AlSb
functional: DFT (LDA)
unit cell volume (8 atoms): 229.6 Å³

NbMoSe2Te2 (space group P3m1)
functional: r2SCAN+rVV10
unit cell volume: 144.3 Å³
number of formula units Z: 1

rock-salt LiI
functional: r2SCAN+D3(BJ)
cell volume V: 212.0 Å³
number of atoms in the cell: 8

beta-GaSe
functional: rev-vdW-DF2
volume of the unit cell (Z = 4): 201.0 Å³
volume per atom: 25.12 Å³

La11AgNb4O28 (space group Pm)
functional: DFT-HSE06
conventional cell volume: 656.5 Å³
number of formula units Z: 1

ZnTe (space group F-43m)
functional: DFT-PBEsol
unit cell volume: 223.4 Å³
number of formula units Z: 4
volume per atom: 27.93 Å³

NaAlGe (space group P4/nmm)
functional: DFT-PBEsol
volume of the conventional unit cell: 127.0 Å³
number of formula units Z: 2
volume per atom: 21.17 Å³

BiTe (space group F-43m)
functional: GFN1-xTB (tight binding)
conventional cell volume: 364.1 Å³
number of formula units Z: 4